1. tetragonal Tc4Ta5Sr4K5O27 (space group P4/mmm, No. 123): r2SCAN meta-GGA magnetization M 0.00 μB per atom
2. Sr(001) on ZrN(110) (rock salt structure): r2SCAN+rVV10 interfacial work of separation 1.93 J/m2, work of adhesion Wad (at most 2γ_metal) 0.84 J/m2, angle of contact 0 °, interlayer distance at the interface 2.02 Å